Calculated properties

Q: What does HSE06+SOC give for hole carriers in mercury zinc telluride (HgZnTe2) [I-42d]?
A: The maximum S²σ/τ at 300 K is 5.2 ×10¹⁰ W/(m K² s), the maximum S²σ/τ at 600 K is 15 ×10¹⁰ W/(m K² s) and the maximum S²σ/τ at 900 K is 27 ×10¹⁰ W/(m K² s).

Q: What does r2SCAN+rVV10 give for Ba2GeS4 [P21/m]?
A: The pressure coefficient of the band gap dE_g/dP is -31.6 meV/GPa, the calculated volume deformation potential of the band gap a_V is 1.06 eV, the calculated a_V (lowest direct gap) is 1.06 eV and the bulk modulus is 33.4 GPa.